When monoclinic NaH3Se2O6 (No. 14) is calculated with PBE0, the unit cell volume is 304.6 Å³ and the number of formula units Z is 2.